First-principles data

With r²SCAN, we obtain for CoNiGa2 (space group No. 123) a real part ε1 of the complex permittivity for 633 nm light of 0.45 and an imaginary part of the dielectric constant at a wavelength of 633 nm of 11. Calculations on iron incorporated on the zinc sublattice (Fe_Zn) in ordered ZnSe0.875S0.125 (space group No. 216) (site 16e at 0.62 0.62 0.62) with r2SCAN with HSE06 band edges yield a no. of unpaired electrons for defect charge +1 of 5, a no. of unpaired electrons for defect charge 0 of 4 and a no. of unpaired electrons for defect charge -1 of 3. Calculations on electrons in BaNb2O3(AsO4)2 (space group R-3m) with HSE06 + SOC yield a maximum power factor per unit relaxation time (PF/τ) at 300 K of 18 ×10¹⁰ W/(m K² s), a maximum power factor per unit relaxation time (PF/τ) at 600 K of 43 ×10¹⁰ W/(m K² s) and a maximum power factor per unit relaxation time (PF/τ) at 900 K of 66 ×10¹⁰ W/(m K² s). Calculations on FrReO4 (space group No. 88) with r²SCAN yield an energy above the convex hull of 0.0 meV per atom, a density ρ of 5.79 g cm⁻³ and a DFT+SOC formation energy of -2.012 eV per atom. Calculations on Ca2AsP (space group P-6m2) with r2SCAN+rVV10 yield an electron density-of-states effective mass of 0.54 mₑ, an effective density of states in the conduction band at 300 K of 1e+19 cm⁻³, an energy distance from the lowest conduction band to the next of 1.12 eV, a mh* of 0.55 mₑ, a DOS effective mass m*_DOS (holes) of 0.86 mₑ and a VB effective density of states at 300 K of 2e+19 cm⁻³. With r2SCAN+U, we obtain for Mg2TaVO6 (space group No. 11) a zz component of the Ta electric-field-gradient tensor in its principal axis system of 30.1 ×10²¹ V/m², an asymmetry parameter of the electric field gradient at Ta of 0.28, a size of the Ta NMR quadrupolar coupling CQ of 2308 MHz, a Ta NQR frequency ν_NQR (highest line) of 491 MHz, a zz component of the V electric-field-gradient tensor in its principal axis system of -8.31 ×10²¹ V/m² and an asymmetry parameter of the electric field gradient at V of 0.17. With PBEsol, we obtain for In2GaNAs2 (space group No. 44) a transverse elastic wave velocity in the polycrystal of 2.356 km s⁻¹ and a Debye temperature ΘD from the average sound velocity of 282.7 K. Calculations on NbPd5Pt6 (space group No. 71) with r²SCAN yield a CIE L* of 86, a CIELAB a* of 0.00, a colour coordinate b* of 2 and a chroma (C*ab) of 2. Calculations on the Zr 3d core level of Zr2AsPS2 (space group No. 44) (reference: zirconium, in space group 194) with r²SCAN yield a BE relative to EF of 179.72 eV, a binding energy shift ΔEB of 0.92 eV, an initial-state contribution to the core-level shift of 0.56 eV and a relaxation contribution to the binding energy shift of 0.36 eV. With r²SCAN, we obtain for Sr2PtAl3 (space group No. 194) an electronic density of states at the Fermi level N(EF) of 0.30 per eV per atom. With r²SCAN, we obtain for Mn5Pd10In4Sb (space group No. 166) a ΔEf of -0.5 eV per atom. With r²SCAN, we obtain for CdPt3O6 (space group No. 65) a band gap pressure coefficient of 12.8 meV/GPa, a theoretical dE_g/d ln V of -2.79 eV, a theoretical slope of the minimum direct gap vs. ln(V/V0) of -2.75 eV and a hydrostatic bulk modulus of 218 GPa. With r²SCAN, we obtain for TaFeNi (space group No. 74) a largest sphere-integrated spin magnetic moment of 2.40 μB and a stabilization energy of the best altermagnetic state over the best competing magnetic state of -229 meV per magnetic atom. With r²SCAN, we obtain for ordered GaP0.25Sb0.75 (space group No. 115) (remark: without LO-TO splitting) a highest optical phonon frequency at Γ of 319 cm^-1. Calculations on C13H11F6N4P (space group No. 11) with r2SCAN+rVV10 yield a zz component of the P electric-field-gradient tensor in its principal axis system of -0.31 ×10²¹ V/m² and an asymmetry parameter of the electric field gradient at P of 0.06. With r2SCAN+rVV10 with HSE06 band edges, we obtain for a native selenium interstitial (Se_i) in Cd2ZnSe3 (space group No. 44) a ZPL energy for electron capture by the +1 charge state of 1.46 eV, a lattice relaxation energy for electron capture by the +1 charge state of 0.48 eV, a PL peak position for radiative electron capture by the +1 charge state of 0.98 eV and an emission FWHM at 300 K for electron capture in charge state +1 of 0.37 eV.